Calculated properties

crystal & method & valence band offset Ev(CaSnF6) − Ev(B6As) [eV] & conduction band offset Ec(CaSnF6) − Ec(B6As) [eV] \\
\hline
CaSnF6(01-12) (R-3)/B6As(01-12) (R-3m) interface & r2SCAN+rVV10 with HSE06 band edges & -4.86 & -0.285 \\